Calculations on the (311) face of fluorite-type purple plague (film thickness 12.7 Å) with PBEsol+D3 (remark: doubtful: it includes the strain energy of another functional's geometry) yield a surface energy γ of 1.9 J/m².
Calculations on the (10-1) surface of PbBiVO5 (space group P-1) with r²SCAN yield a surface energy γ of 0.4 J/m².
With r²SCAN, we obtain for the (101̄1) face of GeTeZr₂ (space group P6₃/mmc) a surface energy γ of 1.2 J/m².
Calculations on the (01-15) surface of Ba3Lu4O9 (space group R32) with r²SCAN yield a surface energy γ of 1.1 J/m².
With r²SCAN, we obtain for the (001) face of metavariscite AlPO₄·2H₂O (top layer half a layer of H, then O) a surface energy γ of 0.4 J/m².
With r²SCAN, we obtain for the (11-22) surface of PbAs2O6 (space group P-31m) a surface energy γ of 0.6 J/m².
With GGA-PBEsol, we obtain for the (110) face of GaGe₄Ni₂Sc₄ (space group C2/m) (film thickness 3.8 Å) a surface energy γ of 1.8 J/m².
Calculations on the (001) face of dichlorodifluoromethane (space group Fdd2) with r²SCAN+rVV10 yield a surface energy γ of 0.1 J/m².
With r²SCAN+rVV10, we obtain for the (11-1) surface of BaAuSbTe3 (space group P21/m) (ending in 2 Te over Au) a surface energy γ of 0.4 J/m².
With r²SCAN, we obtain for the (112̄1) face of Cr₃S₁₂Sc₂ (space group P321) (remark: perhaps lowered by a distortion) a surface energy γ of 0.4 J/m².
With r²SCAN+rVV10, we obtain for the (021) face of AsCsSe₃ (space group P2₁) a surface energy γ of 0.3 J/m².
With r²SCAN, we obtain for the (010) surface of Ba8Mn8O21 (space group C2) (remark: may be polar) a surface energy γ of 1.0 J/m².
Calculations on the (221) surface of YCo3Ni2 (space group Cmmm) with r²SCAN yield a surface energy γ of 2.0 J/m².
With r²SCAN, we obtain for the (101̄1) face of CuGePd (space group P6̄2m) a surface energy γ of 0.9 J/m².
With r²SCAN, we obtain for the (112) surface of SrAu2Ga2 (space group P4/nmm) a surface energy γ of 0.8 J/m².
Calculations on the (101̄0) face of La₃Ni₂RhSn₃ (space group P6̄2m) (film thickness 12.8 Å) with HSE (remark: doubtful: it includes the strain energy of another functional's geometry) yield a surface energy γ of 1.1 J/m².
Calculations on the (101) surface of La5Ga4Al (space group P4/mmm) (10.9 Å film) with vdW-DF2 (remark: doubtful: it includes the strain energy of another functional's geometry) yield a surface energy γ of 1.0 J/m².
Calculations on the (061) face of Al₂B₂Mn₃ (space group Cmmm) (top layer B, then Mn) with r²SCAN yield a surface energy γ of 1.7 J/m².
With r²SCAN, we obtain for the (11-20) surface of VS (space group P-6m2) (7.8 Å film) (remark: doubtful) a surface energy γ of 0.9 J/m².
Calculations on the (101̄0) face of AlO₆RhSr₂ (space group P6₃mc) with r²SCAN yield a surface energy γ of 1.0 J/m².
With r²SCAN, we obtain for the (100) face of double perovskite CoNbO₆Sr₂ (space group Fm3̄m) (non-spin-polarized) a surface energy γ of 1.4 J/m².
With r²SCAN, we obtain for the (100) surface of half-Heusler MgAuSn (space group F-43m) a surface energy γ of 1.0 J/m².
Calculations on the (112̄0) face of GeIr₂Mg₄Si (space group P6̄m2) (film thickness 8.4 Å) with HSE (remark: doubtful: it includes the strain energy of another functional's geometry) yield a surface energy γ of 1.4 J/m².
Calculations on the (0001) face of Mn₂NiO₆ (space group P3̄1m) (top layer half a layer of Ni, then 3 O) with r²SCAN yield a surface energy γ of 1.0 J/m².
With r²SCAN, we obtain for the (110) face of Al₅Co₂Ho₃ (space group P4/mbm) a surface energy γ of 1.5 J/m².
Calculations on the (001) surface of chalcopyrite Ga2AsP (space group I-42d) (ending in half a plane of Ga over AsP) with r²SCAN yield a surface energy γ of 1.1 J/m².
Calculations on the (101̄1) face of AlO₆TeTl (space group P321) with r²SCAN (remark: may be polar) yield a surface energy γ of 1.1 J/m².
With r²SCAN, we obtain for the (131) face of C₂Sc₂W (space group C2/c) a surface energy γ of 1.7 J/m².
With r²SCAN, we obtain for the (001) face of Nb₆O₂₉Sr₁₄ (space group P1) (remark: may be polar) a surface energy γ of 0.8 J/m².
Calculations on the (001) face of tetragonal tungsten trioxide (space group P4/ncc) with r²SCAN+U yield a surface energy γ of 0.4 J/m².
With r²SCAN, we obtain for the (023) surface of Hf4SiN2 (space group Cmcm) a surface energy γ of 2.0 J/m².
Calculations on the (021) face of Se₅Ta (space group Cmcm) (top layer Se, then Se and Se) with r²SCAN+rVV10 yield a surface energy γ of 0.1 J/m².